Simulation summary

Q: What does HSE06 give for CaCr2O7 (space group P21)?
A: The theoretical smallest direct gap is 3.73 eV and the theoretical fundamental gap including spin–orbit effects is 3.72 eV.

Task: estimate the PBEsol result for LaMnSiN (space group P4/nmm).
Answer: cell length a 3.771 Å, lattice parameter c 8.560 Å, crystal density 6.438 g cm⁻³, mean nearest-neighbour distance 2.093 Å, min. Si–1NN distance 1.786 Å and longest Si bond length in the first coordination shell 1.786 Å

Task: estimate the PBEsol+DMFT result for ScV2N (space group Cmmm).
Answer: theoretical energy gap 0.00 eV

Q: What does r2SCAN with HSE06 band edges give for a Hf vacancy in Hf$_3$O$_3$N$_2$ (space group Cmcm) (4c site (0, 0.19, 0.25), most favorable growth conditions for this defect)?
A: The defect formation energy at the valence band maximum (q = +2) is 3.80 eV, the defect formation energy at the valence band maximum (q = +1) is 5.30 eV, the defect formation energy at the valence band maximum (q = 0) is 7.17 eV, the defect formation energy at the valence band maximum (q = -1) is 9.66 eV, the defect formation energy at the valence band maximum (q = -3) is 14.12 eV and the defect formation energy at the valence band maximum (q = -4) is 15.83 eV.

Task: estimate the r2SCAN+rVV10 result for I-42d CuInSe2(103) on I-42d AgGaS2(103) (remark: not checked against measurements).
Answer: valence band offset E$_v$(film) − E$_v$(substrate) 0.83 eV and conduction band offset E$_c$(film) − E$_c$(substrate) -0.74 eV

Task: estimate the r2SCAN+rVV10 result for SrIn$_2$Te$_2$Se$_2$ (space group Cccm).
Answer: In–Se nearest-neighbor distance 2.62 Å, In–Te nearest-neighbor distance 2.76 Å and Sr–Te nearest-neighbor distance 3.37 Å

Task: estimate the r2SCAN + spin-orbit coupling result for Sn$_2$SeS$_3$ (space group Pm) (remark: The undoped crystal's own electrons and holes change the coefficient by 10 μV/K or more up to 10¹⁸ per cm³ at 900 K, and the second set's often at heavier doping and lower temperature too. Those values hang on the gap, and on giving electrons and holes the same relaxation time. r2SCAN usually makes a gap too narrow. HSE06 gives these bands a gap of 1.75 eV).
Answer: σ/τ (undoped, 900 K) 0.0049 ×10¹⁸ per Ω m s

Task: estimate the HSE06 result for BaSn$_2$Sb$_2$ (space group R$\bar{3}$m).
Answer: theoretical smallest direct gap 0.09 eV and theoretical fundamental gap including spin–orbit effects 0.00 eV

Q: What does HSE06 give for CsAcSeTe (space group R3m) (ε = -2.4% along [0001], all other strain components zero) (remark: without LO-TO splitting)?
A: The highest-frequency Γ mode without LO–TO splitting is 131 cm⁻¹.

Q: What does HSE06 give for K$_3$Nb$_3$Si$_2$O$_{13}$ (space group P$\bar{6}$2c)?
A: The theoretical smallest direct gap is 3.71 eV and the theoretical fundamental gap including spin–orbit effects is 3.70 eV.

Q: What does r2SCAN+rVV10 with HSE06 band edges give for Pnma SrH2(001) on I-42m Cu2CdSiTe4(001)?
A: The valence band offset E$_v$(film) − E$_v$(substrate) is -1.68 eV and the conduction band offset E$_c$(film) − E$_c$(substrate) is 1.39 eV.

Q: What does r2SCAN give for Mg$_2$Ni$_2$AuZn$_5$ (space group P4/mbm)?
A: The ΔH$_f$ is -0.21 eV atom⁻¹.

Q: What does r2SCAN give for W$_6$Mo$_5$Mn (space group P$\bar{1}$)?
A: The cell volume per atom is 15.6 A^3/atom.

Q: What does BEEF-vdW give for Ta$_4$Pd (space group I4/m) (under an applied pressure of 10 GPa)?
A: The cell volume per atom is 17.0 A^3/atom.

Task: estimate the r2SCAN result for Ba$_5$Ge$_3$ (space group P4/ncc).
Answer: ρλ figure of merit along the worst transport axis 292 ×10⁻¹⁶ Ω m²

Q: What does r2SCAN give for Zr2Ir3Pt3 (space group Pmmm)?
A: The average interband dielectric loss factor ε″ over the 800–2500 nm band is 27.